[r2SCAN] tetragonal yttrium palladium germanide YPd2Ge2 (#139): phonon free energy Fph(50 K) = 25 meV per atom, phonon free energy Fph(100 K) = 20 meV per atom, phonon free energy Fph(200 K) = -3 meV per atom, phonon free energy Fph(298 K) = -37 meV per atom, phonon free energy Fph(600 K) = -186 meV per atom, phonon free energy Fph(1000 K) = -443 meV per atom